First-principles data

Crystal, Space group, Theory, Remark, Total magnetic moment per formula unit [μB]
Pt2In3, No. 164, DFT (PBE), -, 0.00
KPt2Te2, No. 139, DFT (PBE), -, 0.00
Na2Li6CrO6, No. 185, DFT (r2SCAN), another spin order may be lower, 2.00
VCrH2, No. 12, DFT (r2SCAN), -, 0.00